DFT results

formula	symmetry	functional	remark	result
TiTaP3O12	R3c	r2SCAN	signs depend on the cell's orientation	piezoelectric stress coefficient e15 0.02 C m⁻²; piezoelectric stress coefficient e22 0.03 C m⁻²; piezoelectric stress coefficient e31 -0.04 C m⁻²; piezoelectric stress coefficient e33 -0.07 C m⁻²
NbSeO5	P1	r²SCAN+rVV10 and r²SCAN	signs depend on the cell's orientation	piezoelectric stress coefficient e21 0.47 C m⁻²; piezoelectric stress coefficient e22 0.67 C m⁻²; piezoelectric stress coefficient e23 0.62 C m⁻²; piezoelectric stress coefficient e24 -0.21 C m⁻²; piezoelectric stress coefficient e25 0.15 C m⁻²; piezoelectric stress coefficient e26 0.26 C m⁻²
CdMgO2	I-42d	r2SCAN	signs depend on the cell's orientation	piezoelectric stress coefficient e14 0.80 C m⁻²; piezoelectric stress coefficient e36 0.87 C m⁻²
CaBi2FeO6	R3	r²SCAN+U and HSE06	signs depend on the cell's orientation	piezoelectric stress coefficient e11 -1.18 C m⁻²; piezoelectric stress coefficient e14 -0.86 C m⁻²; piezoelectric stress coefficient e15 -0.95 C m⁻²; piezoelectric stress coefficient e22 -0.66 C m⁻²; piezoelectric stress coefficient e31 -1.89 C m⁻²; piezoelectric stress coefficient e33 -0.75 C m⁻²
InMnLa3S7	P63	r²SCAN and HSE06	signs depend on the cell's orientation	piezoelectric stress coefficient e14 -0.04 C m⁻²; piezoelectric stress coefficient e15 0.00 C m⁻²; piezoelectric stress coefficient e31 -0.02 C m⁻²; piezoelectric stress coefficient e33 -1.52 C m⁻²
CrGeSbO6	P42nm	r²SCAN+U and HSE06	signs depend on the cell's orientation	piezoelectric stress coefficient e15 -0.03 C m⁻²; piezoelectric stress coefficient e31 0.00 C m⁻²; piezoelectric stress coefficient e33 -0.01 C m⁻²
CuAu-type GaInP2	-	r2SCAN	signs depend on the cell's orientation	piezoelectric stress coefficient e15 0.06 C m⁻²; piezoelectric stress coefficient e31 0.09 C m⁻²